Computed values

Task: estimate the PBEsol result for Sn₃MgO₄ (space group P-1).
Answer: volume of the unit cell (Z = 2) 272.5 Å³

Q: What does PBEsol give for LiSeSbS (space group Pm)?
A: The unit-cell volume (4 atoms) is 88.17 Å³.

Task: estimate the vdW-DF result for MgNbVO2F8 (space group Cm).
Answer: unit cell volume 395.6 Å³, number of atoms in the cell 26 and volume per atom 15.22 Å³

Q: What does r2SCAN give for rock-salt RbH (space group Fm-3m)?
A: The unit cell volume is 216.5 Å³, the number of formula units Z is 4 and the volume per atom is 27.06 Å³.

Q: What does r2SCAN give for BaN₂ (space group P4₂/mnm)?
A: The conventional cell volume (6 atoms) is 120.1 Å³.

Task: estimate the LDA result for In₄Al₄S₃Se₅ (space group Pm).
Answer: cell volume (16 atoms) 401.4 Å³

Task: estimate the PBE result for Hf₂Zr₆Co₃Ni (space group C222).
Answer: unit cell volume 438.0 Å³ and number of formula units Z 2

Q: What does r2SCAN give for V₃C₄ (space group Immm)?
A: The unit-cell volume is 112.1 Å³ and the number of formula units Z is 2.